Calculated properties

When PrNiIn (P-62m, no. 189) is calculated with r²SCAN, the average partial charge on praseodymium by Bader partitioning is 1.33 e, the average partial charge on nickel by Bader partitioning is -0.98 e and the average partial charge on indium by Bader partitioning is -0.36 e.
We ran r²SCAN on Sr2Ni12P7 (P-6, no. 174) and found that its average partial charge on strontium by Bader partitioning is 1.30 e, its average partial charge on nickel by Bader partitioning is 0.14 e and its average partial charge on phosphorus by Bader partitioning is -0.60 e.
When K2TcO2F4 (C2/m) is calculated with r²SCAN, the average partial charge on potassium by Bader partitioning is 0.91 e, the average partial charge on technetium by Bader partitioning is 2.68 e, the average partial charge on oxygen by Bader partitioning is -0.86 e and the average partial charge on fluorine by Bader partitioning is -0.70 e.
When U2Ir2Sn (P4/mbm, no. 127) is calculated with r²SCAN, the average partial charge on uranium by Bader partitioning is 1.50 e, the average partial charge on iridium by Bader partitioning is -1.44 e and the average partial charge on tin by Bader partitioning is -0.13 e.
We ran r²SCAN on La5C2Cl9 (P-1, no. 2) and found that its average partial charge on lanthanum by Bader partitioning is 1.92 e, its average partial charge on carbon by Bader partitioning is -1.34 e and its average partial charge on chlorine by Bader partitioning is -0.77 e.
When Hf3MnAl3Si2 (P-62m, no. 189) is calculated with r²SCAN, the average partial charge on hafnium by Bader partitioning is 1.36 e, the average partial charge on manganese by Bader partitioning is -3.01 e, the average partial charge on aluminum by Bader partitioning is 1.31 e and the average partial charge on silicon by Bader partitioning is -2.49 e.
We ran r²SCAN on Ti3PtZn2 (P4mm, no. 99) and found that its average partial charge on titanium by Bader partitioning is 0.92 e, its average partial charge on platinum by Bader partitioning is -1.43 e and its average partial charge on zinc by Bader partitioning is -0.67 e.
We ran r²SCAN on YFe4Sb12 (Im-3) and found that its average partial charge on yttrium by Bader partitioning is 1.67 e, its average partial charge on iron by Bader partitioning is -0.03 e and its average partial charge on antimony by Bader partitioning is -0.13 e.
When YRu2Zn2B (P4/mmm, no. 123) is calculated with r²SCAN, the average partial charge on yttrium by Bader partitioning is 1.80 e, the average partial charge on ruthenium by Bader partitioning is -0.48 e, the average partial charge on zinc by Bader partitioning is -0.16 e and the average partial charge on boron by Bader partitioning is -0.51 e.
When RbTl2TaCl8 (P2/m, no. 10) is calculated with r2SCAN+rVV10, the average partial charge on rubidium by Bader partitioning is 0.88 e, the average partial charge on thallium by Bader partitioning is 0.75 e, the average partial charge on tantalum by Bader partitioning is 2.59 e and the average partial charge on chlorine by Bader partitioning is -0.62 e.
We ran r²SCAN on SrNi2In (R-3m) and found that its average partial charge on strontium by Bader partitioning is 1.35 e, its average partial charge on nickel by Bader partitioning is -0.60 e and its average partial charge on indium by Bader partitioning is -0.14 e.
When Li4CuZnGa2 (P-4m2, no. 115) is calculated with r²SCAN, the average partial charge on lithium by Bader partitioning is 0.84 e, the average partial charge on copper by Bader partitioning is -0.86 e, the average partial charge on zinc by Bader partitioning is -0.72 e and the average partial charge on gallium by Bader partitioning is -0.89 e.
When C34H24N6O10Zn2 (P-1, no. 2) is calculated with r2SCAN+rVV10, the average partial charge on nitrogen by Bader partitioning is -1.32 e, the average partial charge on hydrogen by Bader partitioning is 0.18 e, the average partial charge on zinc by Bader partitioning is 1.38 e, the average partial charge on carbon by Bader partitioning is 0.39 e and the average partial charge on oxygen by Bader partitioning is -1.26 e.
We ran r²SCAN on CeCr4S8 (R-3m, no. 166) and found that its average partial charge on cerium by Bader partitioning is 1.98 e, its average partial charge on chromium by Bader partitioning is 1.41 e and its average partial charge on sulfur by Bader partitioning is -0.95 e.
When Mn6NiGaN2 (Fm-3m, no. 225) is calculated with r²SCAN, the average partial charge on manganese by Bader partitioning is 0.77 e, the average partial charge on nickel by Bader partitioning is -0.69 e, the average partial charge on gallium by Bader partitioning is -0.60 e and the average partial charge on nitrogen by Bader partitioning is -1.67 e.
When K3NpMo2O10 (P-1, no. 2) is calculated with r2SCAN+U, the average partial charge on potassium by Bader partitioning is 0.88 e, the average partial charge on neptunium by Bader partitioning is 2.72 e, the average partial charge on molybdenum by Bader partitioning is 2.73 e and the average partial charge on oxygen by Bader partitioning is -1.08 e.